Pd3Ge [I4/mcm, #140] was studied in DFT (r2SCAN), where its unit cell volume (Z = 4) equals 238.2 Å³.
Within PBE+D3(BJ), cubic Ag2O [Pn-3m, #224] is found to have a unit cell volume of 109.0 Å³ and a number of atoms in the cell of 6.
Within PW91, face-centered cubic Pt is found to have a unit cell volume (4 atoms) of 62.70 Å³.
Within DFT (r2SCAN), Na7Li [P4/nmm] is found to have a unit cell volume of 569.4 Å³ and a number of atoms in the cell of 16.
Within DFT (r2SCAN), LuMg3 [Pm-3m, #221] is found to have a unit cell volume of 96.92 Å³ and a number of formula units Z of 1.
Within r2SCAN+rVV10, Cs2TcI4Br2 [C2/m] is found to have a unit cell volume of 700.4 Å³ and a number of atoms in the cell of 18.
Within DFT (r2SCAN), Zr2AlSi [Amm2, #38] is found to have a unit cell volume (Z = 2) of 150.2 Å³.
Within MACE-MPA-0+D3(BJ) (machine-learned potential), In2PAs [Pmc21, #26] is found to have a unit cell volume of 217.7 Å³ and a number of formula units Z of 2.
SrAs3 [C2/m, #12] was studied in PET-MAD-S 1.6 (machine-learned potential), where its unit cell volume equals 407.3 Å³ and its number of formula units Z equals 4.
wolframite-type ScTaO4 was studied in DFT (PBE), where its unit cell volume equals 143.1 Å³, its number of formula units Z equals 2 and its volume per atom equals 11.92 Å³.
Within DFT (r2SCAN), LaNi5 [F-43m, #216] is found to have a unit cell volume (Z = 4) of 335.5 Å³ and a volume per atom of 13.98 Å³.
Within PET-OMAD-S+D3(BJ) (machine-learned potential), Ga5BP6 [Pmm2, #25] is found to have a unit cell volume (12 atoms) of 215.1 Å³.
Within PET-OMat-S (machine-learned potential), Ta3V3Nb [R-3, #148] is found to have a unit cell volume (hexagonal axes, Z = 6) of 684.4 Å³.
Within MS-PBEl, SrZn5 [F-43m, #216] is found to have a unit cell volume of 457.2 Å³ and a number of atoms in the cell of 24.
La4Cd2TlIn [R-3m] was studied in DFT (r2SCAN), where its unit cell volume (hexagonal axes) equals 741.6 Å³ and its number of atoms in the cell equals 24.
Within DFT (r2SCAN), ordered Hf1.5Zr2.5N [Ibam, #72] is found to have a unit cell volume (40 atoms) of 751.2 Å³.
Ga2InAl2N5 [R3m, #160] was studied in DFT (PBE), where its unit cell volume (hexagonal axes) equals 299.9 Å³ and its number of formula units Z equals 3.
Within DFT (PBEsol), Cr3PtN [Pm-3m, #221] is found to have a unit cell volume of 54.59 Å³, a number of formula units Z of 1 and a volume per atom of 10.92 Å³.
Within vdW-DF-cx, Ba2BiSbS6 [C2/m, #12] is found to have a unit cell volume (20 atoms) of 548.4 Å³ and a volume per atom of 27.42 Å³.
Sr2NiSi3 [Pmm2, #25] was studied in MS-PBEl, where its unit cell volume (Z = 1) equals 135.1 Å³ and its volume per atom equals 22.52 Å³.
Within r2SCAN+rVV10, ThSe2Br2 [C2/m, #12] is found to have a unit cell volume of 645.4 Å³ and a number of formula units Z of 4.
Within r2SCAN+rVV10, C14H8ClCuN5O4 [Cc, #9] is found to have a unit cell volume (132 atoms) of 1416 Å³ and a volume per atom of 10.73 Å³.
Within PET-MAD-S 1.6 (machine-learned potential), PdAg2ZnAl4 [Amm2] is found to have a unit cell volume of 255.7 Å³ and a number of formula units Z of 2.
Within DFT (r2SCAN), AgAu3C4N4S4 [P1] is found to have a unit cell volume of 308.5 Å³, a number of atoms in the cell of 16 and a volume per atom of 19.28 Å³.
MgCdGe2P3As [P1] was studied in DFT (PBEsol), where its unit cell volume equals 181.2 Å³, its number of formula units Z equals 1 and its volume per atom equals 22.65 Å³.
Within hybrid DFT (HSE06), YRh2B2C [I4/mmm, #139] is found to have a unit cell volume of 145.2 Å³, a number of formula units Z of 2 and a volume per atom of 12.10 Å³.
Within rev-vdW-DF2, ordered GeSe0.5Te0.5 [P21/m, #11] is found to have a unit cell volume (8 atoms) of 202.5 Å³.
K2ReH9 [P-62m, #189] was studied in vdW-DF2, where its unit cell volume (36 atoms) equals 445.7 Å³ and its volume per atom equals 12.38 Å³.
Within rev-vdW-DF2, MoWTe4 [P-6m2] is found to have a unit cell volume of 152.4 Å³, a number of formula units Z of 1 and a volume per atom of 25.40 Å³.
Within MACE-MPA-0 (machine-learned potential), ZnSnO3 [R32, #155] is found to have a unit cell volume (hexagonal axes) of 355.3 Å³, a number of atoms in the cell of 30 and a volume per atom of 11.84 Å³.
Within optB86b-vdW, epsilon-Cu3Sn [Cmcm, #63] is found to have a unit cell volume of 1141 Å³ and a number of formula units Z of 20.
KFeSe2O8 [P321] was studied in PBE+U, where its unit cell volume (Z = 1) equals 199.3 Å³ and its volume per atom equals 16.61 Å³.